orthorhombic PtAl$_{5}$ (space group Cmmm) by r2SCAN => total magnetic moment per atom 0.0 μ_B/atom
triclinic BiTa$_{2}$S$_{7}$ (space group P-1) by r2SCAN+rVV10 => total magnetic moment per atom 0.0 μ_B/atom
tetragonal Fe$_{7}$Pt$_{2}$Co$_{5}$ (space group P4/mmm), at 12 GPa by PBEsol => total magnetic moment per atom 2.0 μ_B/atom
tetragonal Pd$_{2}$MnIn (space group P4/mmm) by r2SCAN => total magnetic moment per atom 0.0 μ_B/atom